DFT results

| crystal | space group | method | result |
|---|---|---|---|
| hexagonal Au2LaPd3 | P6/mmm | r²SCAN | volume of the conventional unit cell 116.8 Å³; number of formula units Z 1; volume per atom 19.47 Å³ |
| tetragonal ordered In0.2Ga0.8As | I-4m2 | PET-OMat-S+D3(BJ) (machine-learned potential) | volume of the conventional unit cell (20 atoms) 480.6 Å³; volume per atom 24.03 Å³ |